{"formula": "C5H4AgN5O4", "sg": "P21/c, no. 14", "xc": "r2SCAN+rVV10", "formation energy from the elements [eV per atom]": -0.2}
{"formula": "P2/c LuTaO4(010) on Ibam SiSe2(110)", "xc": "r2SCAN+rVV10", "ideal work of separation (W_sep) [J m-2]": 0.19, "d_min (film–substrate) [Å]": 2.88, "interfacial dipole energy [eV]": 0.43}
{"formula": "SiTe", "sg": "Cmc21, no. 36", "case": "conduction electrons", "xc": "r2SCAN + spin-orbit coupling", "remark": "The undoped crystal's own electrons and holes change the coefficient by 10 μV/K or more up to 10¹⁸ per cm³ at 600 K and up to 10¹⁹ at 900 K, and the second set's often at heavier doping and lower temperature too. Those values hang on the gap, and on giving electrons and holes the same relaxation time. r2SCAN usually makes a gap too narrow. HSE06 gives these bands a gap of 0.91 eV", "thermoelectric power (TEP) at 900 K with doping of 1e+18 per cubic centimetre [μV/K]": -206, "thermoelectric power (TEP) at 900 K with doping of 1e+19 per cubic centimetre [μV/K]": -326, "thermoelectric power (TEP) at 900 K with doping of 1e+20 per cubic centimetre [μV/K]": -184, "thermoelectric power (TEP) at 900 K with doping of 1e+21 per cubic centimetre [μV/K]": -90}
{"formula": "MgSc3S", "sg": "Cmmm, no. 65", "xc": "r²SCAN", "formation energy from the elements [eV per atom]": -0.8}
{"formula": "Sc4AgZn5", "sg": "P4/mmm", "xc": "r²SCAN", "formation energy from the elements [eV per atom]": -0.3}
{"formula": "Cs3CrS4", "sg": "Cm, no. 8", "xc": "HSE", "calculated minimum direct energy gap [eV]": 1.48}
{"formula": "C16H16N2O2S2", "sg": "C2/c, no. 15", "xc": "r2SCAN+rVV10", "⟨q_Bader⟩(C) [e]": 0.24, "⟨q_Bader⟩(H) [e]": 0.07, "⟨q_Bader⟩(O) [e]": -1.23, "⟨q_Bader⟩(N) [e]": -1.30, "⟨q_Bader⟩(S) [e]": 0.01}
{"formula": "Cu2BeSiTe4", "sg": "I-42m, no. 121", "xc": "r2SCAN+rVV10", "mean atomic volume [A^3/atom]": 25}
{"formula": "tetragonal CsO2", "sg": "I4/mmm", "xc": "optB86b-vdW", "magnetic moment [μ_B/atom]": 0.3}
{"formula": "D022 Pd3In", "case": "at 7.5 GPa", "xc": "GGA-PBEsol", "lowest Γ-point phonon frequency excluding acoustic modes (imaginary reported as negative) [cm-1]": 152.4}
{"formula": "TmFe4Si2", "sg": "Pnnm", "xc": "r²SCAN", "Vzz at the Si nucleus [×10²¹ V/m²]": 1.18, "asymmetry parameter η of the Si EFG tensor": 0.49}
{"formula": "RbNbCl6", "sg": "C2/c", "xc": "r2SCAN+rVV10", "Rb 4p electron count per atom (filled states)": 6.0, "centre of gravity of the occupied Rb 4p states with respect to the top of the valence band [eV]": -8.52, "Nb 4d electron count per atom (filled states)": 3.4, "Cl 3p electron count per atom (filled states)": 5.4, "centre of gravity of the occupied Cl 3p states with respect to the top of the valence band [eV]": -1.49}
{"formula": "Ag2Cu2F5", "sg": "Cm", "xc": "r²SCAN", "Cu–F nearest-neighbor distance [Å]": 1.85, "Ag–F nearest-neighbor distance [Å]": 2.31}
{"formula": "hexagonal Ru(0001) with a cubic LaMg(111) overlayer, coincidence cell 2", "xc": "r2SCAN+rVV10", "ideal work of separation (W_sep) [J m-2]": 3.24, "d_min (film–substrate) [Å]": 2.41, "ΔΦ (film relative to the substrate) [eV]": -2.80}
{"formula": "Cs2KCa2Cl7", "sg": "I4/mmm, no. 139", "xc": "r2SCAN+rVV10 shifted to the HSE06 gap", "n(0)": 1.62, "electronic part of the relative permittivity (εel)": 2.62, "index of refraction at 589 nm": 1.64, "optical anisotropy Δn in the long-wavelength limit": 0.005, "optical anisotropy Δn (589 nm)": 0.005, "Abbe number": 47}
{"formula": "BaNiO2", "sg": "P3121", "case": "spins up-up-down", "xc": "GGA-PBEsol", "remark": "doubtful", "magnetic moment [μ_B/atom]": 0.1}
{"formula": "Mg4Ni3O8(001)", "sg": "I4/mmm, no. 139", "xc": "r²SCAN", "E_surf [J m-2]": 1.2}
{"formula": "RhAg3Zn4", "sg": "P4/mmm, no. 123", "xc": "r²SCAN", "mean atomic volume [A^3/atom]": 15}
{"formula": "Cd3Hg2ZnS6", "sg": "P3m1", "case": "neutral S vacancy (next to 3 Cd and 1 Hg), 48-atom cell", "xc": "HSE", "calculated largest energy gap near the Fermi level [eV]": 1.536, "calculated E_LUMO − E_HOMO [eV]": 1.536}
{"formula": "HfCo2Si2", "sg": "I4/mmm", "xc": "PBEsol + spin-orbit coupling", "EPC constant λ": 0.22, "Σλ_ν/λ for the three lowest phonon branches (ν = 1–3) [%]": 38, "SC transition temperature (Tc) [K]": 0.00, "anisotropic Tc [K]": 0.00, "γ (with electron-phonon mass enhancement) [mJ/(K² mol of formula units)]": 6.3, "Fermi-level density of states g(EF) summed over spin [per eV per atom]": 0.44}
{"formula": "YHPo", "sg": "P-6m2, no. 187", "xc": "r2SCAN + spin-orbit coupling", "spin-orbit split-off energy [eV]": 2.02, "VB spin splitting [meV]": 1, "valence-band spin-splitting coefficient α [eV Å]": 0.06, "conduction-band spin splitting [meV]": 0.00}
{"formula": "Ba5Ta4O15", "sg": "P-3m1, no. 164", "case": "600 K", "xc": "r²SCAN", "cubic anharmonic force as a percentage of the harmonic force at classical thermal displacements": 21, "100 × τ_4ph⁻¹/τ_total⁻¹ for heat-carrying modes": 14, "off-diagonal contribution to lattice thermal conductivity in percent": 32}
{"formula": "Cmcm CrB(021) on C2/m AlNbO4(001)", "xc": "r2SCAN+rVV10 with HSE06 band edges", "remark": "this method failed a lab check: a barrier's change between two metals on one substrate", "n-type SBH [eV]": 0.769, "p-type SBH [eV]": 4.35}
{"formula": "Hf2TiNbGa2", "sg": "P-4m2", "xc": "r²SCAN", "mean atomic volume [A^3/atom]": 18}
{"formula": "Al2PAsO8", "sg": "Cmmm, no. 65", "xc": "HSE", "calculated smallest valence-to-conduction band gap at the same k-point [eV]": 4.135}
{"formula": "CrGeNbN4", "sg": "P4122", "xc": "a learned potential, harmonic, on a structure that the potential relaxed and DFT didn't", "lowest Γ-point optical phonon frequency from a machine-learned potential (negative if imaginary) [cm-1]": -136, "highest Γ-point phonon frequency without LO-TO splitting (machine-learning potential) [cm-1]": 844, "MLIP-predicted frequency of the softest cell-doubling mode (negative for an unstable mode) [cm-1]": -122, "most negative phonon frequency (MLIP, 0 if no imaginary modes) [cm-1]": -136, "MLIP maximum phonon frequency [cm-1]": 844}
{"formula": "Gd2RuAl3", "sg": "P63/mmc, no. 194", "xc": "r²SCAN", "DOS(EF) [per eV per atom]": 0.53}
{"formula": "In3GaN4", "sg": "Cm, no. 8", "case": "conduction electrons", "xc": "HSE06 + spin-orbit coupling", "thermoelectric power (TEP) at 600 K with doping of 1e+18 per cubic centimetre [μV/K]": -295, "thermoelectric power (TEP) at 600 K with doping of 1e+19 per cubic centimetre [μV/K]": -126}
{"formula": "tetragonal AgGaSe2(101) with a tetragonal InGaAs2(100) [zincblende (110)] overlayer", "xc": "r2SCAN+rVV10", "ideal work of separation (W_sep) [J m-2]": 0.59, "d_min (film–substrate) [Å]": 2.43, "interfacial dipole energy [eV]": -0.47}
{"formula": "Pb3Se2Br2", "sg": "C2/m, no. 12", "xc": "r2SCAN + spin-orbit coupling", "VB spin splitting [meV]": 0.00, "valence-band spin-splitting coefficient α [eV Å]": 0.00, "conduction-band spin splitting [meV]": 0.00, "k-linear conduction-band spin-splitting coefficient [eV Å]": 0.00}
{"formula": "Ba2ZrS4(110)", "sg": "I4/mmm, no. 139", "case": "terminated by a half layer of S, with Ba2ZrS2 beneath, from the bulk band edges", "xc": "r2SCAN+rVV10", "E_vac − E_CBM [eV]": 4.9}
{"formula": "NbSe3", "sg": "Cmcm", "xc": "r2SCAN+rVV10", "optical reflectivity R at 450 nm [%]": 36, "optical reflectivity R at 550 nm [%]": 35, "optical reflectivity R at 633 nm [%]": 40, "optical reflectivity R at 650 nm [%]": 41}